Simulation summary

## In6Ni4Sr (I-42m, tetragonal)
r2SCAN meta-GGA results
Sr-site Vzz: 5.09 ×10²¹ V/m²
quadrupole asymmetry parameter for strontium: 0.00
modulus of the strontium nuclear quadrupole coupling e²Qq/h: 37.5 MHz
highest Sr NQR frequency: 6.25 MHz
Ni-site Vzz: -2.26 ×10²¹ V/m²
quadrupole asymmetry parameter for nickel: 0.45